We ran HSE12s on Sc₆Mg₂O (Fm3̄m) and found that its conventional cell volume is 757.4 Å³ and its number of formula units Z is 4.

We ran rVV10 on SnW₂S₃Se₃ (Cm) and found that its conventional cell volume is 396.5 Å³ and its number of formula units Z is 2.

When Al₂Ga₆Se₅S₃ (P3m1) is calculated with rev-vdW-DF2, the conventional cell volume is 379.6 Å³, the number of formula units Z is 1 and the volume per atom is 23.72 Å³.

When Zn₃Ni₁₂Nb (P4/mmm) is calculated with DFT-r2SCAN, the conventional cell volume (Z = 1) is 180.3 Å³.

When AgCuI₂ (P4̄m2) is calculated with vdW-DF, the conventional cell volume (4 atoms) is 141.4 Å³ and the volume per atom is 35.35 Å³.

When ordered Ba₀.₅Sr₀.₅Mg₀.₅Zn₀.₅ (F4̄3m) is calculated with DFT-r2SCAN, the conventional cell volume (16 atoms) is 567.7 Å³.

We ran PET-OMAD-S (machine-learned potential) on Ca3AsSb (Pmm2) and found that its conventional cell volume is 175.7 Å³, its number of atoms in the cell is 5 and its volume per atom is 35.14 Å³.

When Pt₄ZnNb₃ (I4/mmm) is calculated with r²SCAN+SOC, the conventional cell volume is 253.0 Å³ and the number of formula units Z is 2.

When ordered Cd₀.₅Hg₀.₅Te (Pmn2₁) is calculated with PBE+D3(BJ), the conventional cell volume is 277.3 Å³ and the number of atoms in the cell is 8.

When rutile iron(II) fluoride (P4₂/mnm) is calculated with WC, the conventional cell volume is 71.67 Å³ and the number of atoms in the cell is 6.

When NiHfSi₂ (P4/mmm) is calculated with PET-OMat-S (machine-learned potential), the conventional cell volume (4 atoms) is 57.35 Å³.

We ran SevenNet-l3i5 (machine-learned potential) on NbHfO₄ (I4̄m2) and found that its conventional cell volume (Z = 2) is 167.8 Å³.

When BaSr2SnO (P4/mmm) is calculated with DFT-HSE06, the conventional cell volume (5 atoms) is 145.8 Å³.

We ran DFT-r2SCAN on U₃N₅ (P2₁/c) and found that its conventional cell volume (Z = 8) is 920.3 Å³ and its volume per atom is 14.38 Å³.

We ran DFT-HSE06 on MoAl₂O₆ (P4₂/mnm) and found that its conventional cell volume is 171.5 Å³ and its number of atoms in the cell is 18.

We ran PET-OMat-S (machine-learned potential) on PbZrO₃ (lead zirconate) (Amm2) and found that its conventional cell volume is 149.9 Å³ and its number of formula units Z is 2.